DFT results

crystal  symmetry  system  theory  remark  result
ZrCrGe  P-62m  (10-10) surface, 11.7 Å film  r2SCAN  doubtful  E_vac − E_F 3.8 eV
SrSe2F10  C2/c  -  HSE06  -  computed energy band gap 6.4 eV